CaEuBr4 (P2/m, #10) by r2SCAN+rVV10 → energy above hull (E_hull) 37 meV per atom, E_coh 4.03 eV per atom, theoretical density 4.19 g/cc
ScHfAu6 (C2/m) by r2SCAN → per-atom electron population of the occupied Sc(3d) states 1.9, normalized first moment of the occupied Sc 3d projected density of states about E_F -2.83 eV, per-atom electron population of the occupied Hf(5d) states 3.1, normalized first moment of the occupied Hf 5d projected density of states about E_F -3.32 eV, per-atom electron population of the occupied Au(5d) states 9.6, normalized first moment of the occupied Au 5d projected density of states about E_F -4.98 eV
InAlCrF6 (C2) by r2SCAN+U → specific isochoric heat capacity c_v at T = 298 K 0.605 J g⁻¹ K⁻¹
Nb6WFe (I4/mmm) by r2SCAN → theoretical E_g (with SOC) 0.00 eV
Sr12Ga8Al6O32Te (I-4, #82), (100) face by r2SCAN → surface energy 0.9 J/m^2
YBO2Se (Cmc21, #36), Se on the B site (Se_B) by r2SCAN with HSE06 band edges → FWHM at room temperature of the luminescence from hole capture by a centre of charge -3 0.50 eV
ScPSe2S2 (P-1), at 300 K by r2SCAN+rVV10 → third-order anharmonic force in classically sampled thermal configurations as a percent of the harmonic force 16, four-phonon share of heat-carrying phonon scattering in per cent 8, percentage of lattice thermal conductivity from wave-like tunnelling 5
Sc2SbS (R3m, #160), neutral S vacancy (V_S), 28-atom cell by HSEsol → density of states within about 0.4 eV of the Fermi energy 0.474 states/eV per atom
Mg3PN (Pnma, #62) by r2SCAN → energy above hull (E_hull) 0.0 meV per atom, E_coh 3.55 eV per atom, theoretical density 2.72 g/cc
InAsSe (C2/m, #12) by r2SCAN+rVV10 → exfoliation energy (E_exf) 17.8 meV/Å², E_exf (no vdW term) 3.82 meV/Å²
SrPbSn2O6 (I-42m, #121), -1.5% biaxial strain in the (100) plane by PET-MAD-S 1.6 (machine-learned potential) → volume per atom 13 Å³/atom
TaBSe3 (P3m1, #156) by r2SCAN+rVV10 → volume per atom 19 Å³/atom
BaCoN (P63/mmc, #194) by r2SCAN → volume per atom 21 Å³/atom
RhP3 (Im-3) by r2SCAN → interband threshold energy E_ib 1.32 eV, solar absorptance α_s (opaque) 59 %, daylight transmission at 10 nm thickness 32 %, interband ε_2 averaged over 800–2500 nm 0.56
tungsten diselenide (WSe2) (C2/m, #12) by r2SCAN+rVV10 → R at λ = 450 nm 34 %, R at λ = 550 nm 32 %, R at λ = 633 nm 33 %, R at λ = 650 nm 32 %
NaNb2O4(PO4) (P212121) by r2SCAN → electric field gradient (EFG) V_zz at sodium nuclei 0.86 ×10²¹ V/m², η of the EFG at Na 0.55, size of the Na NMR quadrupolar coupling C_Q 2.17 MHz, highest nuclear quadrupole resonance frequency of sodium 1.14 MHz, electric field gradient (EFG) V_zz at phosphorus nuclei 1.51 ×10²¹ V/m², η of the EFG at P 0.31
Ti3AlC(100)/InAs(110) stack by r2SCAN+rVV10 → shortest interfacial contact distance 2.43 angstrom, dipole-induced potential shift at the interface -0.20 eV
La3CoC4 (C2/m) by r2SCAN → mean Bader atomic volume of lanthanum 21.8 Å³, mean Bader atomic volume of cobalt 15.9 Å³, mean Bader atomic volume of carbon 13.7 Å³
Mg4In2Sn3 (P-1, #2) by r2SCAN → bulk modulus B 48 GPa
Mo2GeSi3 (P4/mmm, #123) by PET-OMAD-S (machine-learned potential) → lowest zone-center optical phonon frequency (negative if imaginary) 156.6 cm⁻¹
FrRuF6 (R-3m, #166) by r2SCAN → Ru-projected spin moment magnitude from a calculation with spin-orbit coupling 1.62 Bohr magnetons
C16H18 (C2/c, #15) by r2SCAN+rVV10 → hole effective mass along b 16 m₀, c-axis hole mass m_h,c 19 m₀
Pt2SbTe3 (P-3m1) by r2SCAN+rVV10 → average partial charge on platinum by Bader partitioning -0.57 e, average partial charge on antimony by Bader partitioning 0.47 e, average partial charge on tellurium by Bader partitioning 0.23 e
Sr2ZnP2 (Cmc21, #36), Sr-site Li (Li_Sr), site 4a at 0 0.03 0 by HSE06 → acceptor ionization energy (0/1-) 0.02 eV, charge-state transition level (0/1-) under the CBM 1.52 eV
LaY5Ag4 (P4/mmm, #123) by r2SCAN → mean Bader atomic volume of lanthanum 39.6 Å³, mean Bader atomic volume of yttrium 19.5 Å³, mean Bader atomic volume of silver 31.2 Å³
NiTeF2 (R-3m) by r2SCAN+U+rVV10 → per-atom electron population of the occupied Ni(3d) states 8.1, normalized first moment of the occupied Ni 3d projected density of states about E_F -5.21 eV, per-atom electron population of the occupied Te(5s) states 1.9, normalized first moment of the occupied Te 5s projected density of states about E_F -11.01 eV, per-atom electron population of the occupied Te(5p) states 3.9, normalized first moment of the occupied Te 5p projected density of states about E_F -2.52 eV
C14H12N2O4 (P-1, #2) by HSE06+D3 (remark: doubtful: the cell may not be fully relaxed) → theoretical energy band gap 4.2 eV
TiFeIrGa (F-43m, #216) by r2SCAN → closest Fe–Ga contact distance 2.58 angstrom, closest Ti–Fe contact distance 2.58 angstrom, closest Ti–Ir contact distance 2.58 angstrom
Ti3Si5C8 (P3m1, #156) by rev-vdW-DF2 → volume per atom 11 Å³/atom
Ba3CaSi2 (Ibam, #72), Ca-site Ho (Ho_Ca), in the growth that favours it most by r2SCAN with HSE06 band edges (remark: further charges may be stable) → formation energy at the VBM for charge state +1 -0.27 eV, formation energy at the VBM for charge state 0 0.07 eV
Ag4Hg3Sn2Se9 (P1), holes by r2SCAN+SOC (remark: The undoped crystal's own electrons and holes change the coefficient by 10 μV/K or more up to 10¹⁸ per cm³ at 600 K and up to 10¹⁹ at 900 K, and the second set's often at heavier doping and lower temperature too. Those values, of which some even have their sign reversed, hang on the gap, and on giving electrons and holes the same relaxation time. r2SCAN usually makes a gap too narrow. HSE06 gives these bands a gap of 0.95 eV) → thermoelectric power (TEP) at 900 K with doping of 1e+18 per cubic centimetre -237 μV K⁻¹, thermoelectric power (TEP) at 900 K with doping of 1e+19 per cubic centimetre 188 μV K⁻¹, thermoelectric power (TEP) at 900 K with doping of 1e+20 per cubic centimetre 323 μV K⁻¹, thermoelectric power (TEP) at 900 K with doping of 1e+21 per cubic centimetre 152 μV K⁻¹
In5P2AsBi2 (R3m, #160), on the lattice of In5P2AsSb2 by PBEsol → lowest zone-center optical phonon frequency (negative if imaginary) 12.76 cm⁻¹